DFT results

Zr8In4AlGa3 (space group I4/mmm) by PBEsol -> volume of the unit cell 633.1 Å³, number of atoms in the cell 32
V2IrB6 (space group No. 187) by PBE -> cell volume (Z = 1) 77.67 Å³
permingeatite (Cu3SbSe4) by rVV10 -> unit cell volume (16 atoms) 382.7 Å³, volume per atom 23.92 Å³
Ni5PtRh2 (space group No. 139) by MACE-MPA-0 (machine-learned potential) -> cell volume (Z = 2) 200.9 Å³
Mo10CuRhAl4 (space group No. 121) by r2SCAN -> cell volume (Z = 2) 479.6 Å³, volume per atom 14.99 Å³
KO3Cl phase II by HSE06 (remark: doubtful: it relaxed to a cell whose proportions differ from the given one's by over 8%) -> conventional cell volume (hexagonal axes) 258.6 Å³, number of atoms in the cell 15, volume per atom 17.24 Å³
Hf5Sn3Se (space group No. 193) by r2SCAN -> conventional cell volume 375.7 Å³, number of atoms in the cell 18
Ta3Ru (space group No. 223) by PET-OMAD-S (machine-learned potential) -> conventional cell volume 133.5 Å³, number of atoms in the cell 8, volume per atom 16.69 Å³